Calculated properties

Ni4PdFe in No. 12, (1 1 0) slab, film thickness 9.6 Å
functional: CHGNet 0.3.0 (machine-learned potential)
surface energy: 1.57 J m⁻²

HfZr2Co9 in R-3m, (11-23) surface
functional: DFT-r2SCAN
surface energy: 2.38 J m⁻²

AlCo4Ta4Ge3 in No. 215, (1 1 0) slab, spin-unpolarized
functional: DFT-r2SCAN
surface energy: 2.62 J m⁻²

Al3YO6 in No. 12, (1 0 -1) slab
functional: DFT-r2SCAN
surface energy: 1.26 J m⁻²

Ni13Fe3 in No. 229, (2 1 1) slab
functional: DFT-r2SCAN
surface energy: 2.58 J m⁻²

Au7Pd5 in No. 12, (1 0 0) slab, film thickness 19.3 Å
functional: PET-OMat-S (machine-learned potential)
surface energy: 1.16 J m⁻²

Cs10CrO5N15F in No. 1, (0 1 -1) slab, spin-unpolarized
functional: r²SCAN+rVV10
surface energy: 0.25 J m⁻²

Sc2GeO5 in No. 15, (0 0 1) slab, terminated by a half layer of Sc, with O, O, 2 O, Sc, GeO, GeO, Sc, 2 O, O, O and 2 Sc beneath
functional: DFT-r2SCAN
surface energy: 1.26 J m⁻²

Sr2MgReO6 in I4/m, (101) surface, ending in half a plane of Mg over O
functional: DFT-r2SCAN
surface energy: 1.28 J m⁻²

Cd3PdRb in No. 166, (10-14) slab
functional: r²SCAN+rVV10
surface energy: 0.62 J m⁻²

Mn2Ca4O7 in No. 64, (0 0 1) slab, O-terminated, with Ca2MnO2 beneath
functional: r²SCAN+U
surface energy: 0.80 J m⁻²

V4C3H in No. 166, (01-18) slab
functional: DFT-r2SCAN
surface energy: 1.96 J m⁻²

ZnHf5 in No. 65, (0 1 0) slab, film thickness 6.5 Å
functional: DFT-PBEsol
surface energy: 2.15 J m⁻²

PtICl in No. 166, (10-11) slab
functional: r²SCAN+rVV10
surface energy: 0.13 J m⁻²

BaHf15O31 in P1, (10-1) surface
functional: DFT-r2SCAN
surface energy: 1.18 J m⁻²

MgCdHgS3 in Imm2, (010) surface, 6.2 Å film
functional: r²SCAN+rVV10+SOC
remark: doubtful: it includes the strain energy of another functional's geometry
surface energy: 0.59 J m⁻²